Crystal  Space group  System  Functional  Remark  Result  measured
tetragonal Au1 Ti2  I4/mmm, #139  -  r2SCAN  -  volume 17.0 Å³/atom  -
BiMnO(PO4)  P21/c  -  r2SCAN+U shifted to the HSE06 gap  -  refractive index at long wavelengths 1.91; electronic permittivity 3.63; refractive index at 589 nm 1.94; birefringence at long wavelengths 0.042; birefringence at 589 nm 0.048; Abbe number 33  -
cubic CsFeO₂  -  -  r2SCAN+U  -  distance to the next valence band of its spin 0.00 eV  -
trigonal Ga1 Y3 Zn2  P3̄m1, #164  -  PBEsol  -  phonon-limited resistivity at 300 K 49.8 μΩ cm  -
tetragonal Ca1 La2 Mg1 Ru1  P4/mmm, #123  -  r2SCAN  -  reflectance (450 nm) 48 %; reflectance (550 nm) 53 %; reflectance (633 nm) 62 %; reflectance (650 nm) 63 %  -
2H-MoS₂  -  nearest-neighbor V_{S}–V_{Mo} pair  r2SCAN  a lower state of v_Mo–v_S(-1) may be missing  transition level above valence band (0/-1) 0.15 eV; transition level above valence band (-1/-2) 0.56 eV  -
cubic Co1 Ge1 Rh1 Ti1  F4̄3m, #216  -  r2SCAN  -  formation energy -0.63 eV/atom  -
monoclinic K2 Ni1 O6 Rh2  C2/m, #12  -  r2SCAN+U  -  electron mass (along a) 4.9 m_e; electron mass (along b) 7.9 m_e  -
Ni2SeS  Cmm2  -  r2SCAN  -  rms displacement along one axis at 0 K (Ni) 0.047 Å; rms displacement along one axis at 0 K (Se) 0.044 Å; rms displacement along one axis at 0 K (S) 0.052 Å  -
cubic Co6 La12 Ni1  Im3̄, #204  -  r2SCAN  -  quadrupole coupling size (Co) 29.6 MHz; highest NQR line (Co) 6.33 MHz; field gradient Vzz (Ni) -0.10 ×10²¹ V/m²; field gradient's asymmetry (Ni) 0.81; quadrupole coupling size (Ni) 0.410 MHz; highest NQR line (Ni) 0.226 MHz  -
copper tungsten sulfide/PbFI heterobilayer  -  -  r2SCAN+rVV10 with HSE06 band edges  this method failed a lab check: barrier for holes  hole barrier from the lower sheet into the upper -0.577 eV  -
Fe2RhO  P3m1  -  r2SCAN  -  states at the Fermi level per eV per atom of its element (Fe 3d) 0.85; states at the Fermi level per eV per atom of its element (Rh 4d) 0.62; states at the Fermi level per eV per atom of its element (O 2p) 0.098  -
cubic O3 Si1 Sr1  Pm3̄m, #221  point defect V_{Si}, at the chemical potential limit most favorable to the defect  r2SCAN with HSE06 band edges  -  formation energy with Fermi level in mid gap 1.10 eV  -
Mg4Pd2Sn3  C2/m  -  r2SCAN  -  interband ε2 (0.5 eV) 81; interband ε2 (0.75 eV) 50; interband ε2 (1 eV) 42; interband ε2 (1.25 eV) 27; interband ε2 (1.5 eV) 21; interband ε2 (2 eV) 17  -
BaLaPdPt  Pmmn  -  r2SCAN+rVV10  -  shear modulus 18 GPa; Young's modulus 47 GPa  -
LuMo5  P4/mmm  +0.5% uniaxial strain along [100]  PBEsol  without LO-TO splitting  highest zone-center phonon frequency 262 cm-1  -
trigonal As1 O6 Pt1 Ra1  P312, #149  -  r2SCAN  -  Curie temperature 32 K; mean field temperature 45 K; Curie Weiss temperature 45 K; magnon bandwidth 52 meV  -
hexagonal Ca1 La1 Te2  P6₃/mmc, #194  -  HSE06  -  calculated band gap 0.00 eV  -
GaHf4S8  R-3m  -  r2SCAN  -  width of hyperbolic range 0.68 eV; mean interband ε2 from 800 to 2500 nm 0.52  -
Tl2SCl4Br2  I4/mmm  -  PBEsol  -  volume 26.0 Å³/atom  -
rhombohedral Cr1 Cu1 Se2  R3m, #160  -  HSE06  -  electronic permittivity 10.7; refractive index 3.27; birefringence 0.166; reflectance below the gap 0.283; electronic polarisability 13.9 Å³ per formula unit  -
Pd12Ga3Sn  P4/mmm  -  r2SCAN  -  resistivity times mean free path along worst axis 16.9 ×10⁻¹⁶ Ω m²  -
Na4Pm3TbS8  R-3m  -  HSE06  4f levels left out  calculated band gap 3.09 eV  -
orthorhombic In1 S1  Pnnm, #58  under biaxial strain of -3% in the (010) plane  r2SCAN  -  lowest optical phonon at the zone centre (negative if imaginary) 42.74 cm⁻¹; mean electronic relative permittivity 8.369; long-wavelength refractive index (mean over directions) 2.893  -
trigonal Fe8 Mo3 W1  P3m1, #156  -  r2SCAN  -  formation energy 0.14 eV/atom  -
Zr4CO3  P2/m  -  MACE-MPA-0 (machine-learned potential)  doubtful: it relaxed to a cell whose proportions differ from the given one's by over 8%  lowest optical phonon at the zone centre (negative if imaginary) 82.53 cm⁻¹  -
CrNi3S6  R-3  on the lattice of CrMn3S6  PBEsol  -  density of states within about 0.2 eV of the Fermi level 0.725 states/eV per atom; spin polarisation near the Fermi level 13.21 %; largest spin moment on one atom 1.762 μB  -
monoclinic Au2 Ba1 Ga3  C2/m, #12  -  r2SCAN  -  nearest neighbours (Ga–Ga) 2.58 Å; nearest neighbours (Au–Ga) 2.60 Å; nearest neighbours (Ba–Ga) 3.37 Å  -
MgWN2  P63mc  -  HSE06  -  lowest optical phonon at the zone centre (negative if imaginary) -67.76 cm⁻¹  -
K2ZrO3  Cmc21  -  HSE06+D3  -  calculated least direct gap 5.52 eV; density 3.52 g/cm³  K2ZrO3 (Pnma): density = 3.3 g/cm³ (single crystal, X-ray density, X-ray diffraction)
(001)-oriented tetragonal C3 La2 Ni5 surface  P4/mbm, #127  a half layer of La₂Ni termination above Ni₄C₃  r2SCAN  -  tensile surface stress averaged over directions 1.8 N/m  -
orthorhombic Br5 K2 Mn1 Na1  Cmc2₁, #36  -  r2SCAN+U+rVV10  -  formation energy -1.69 eV/atom  -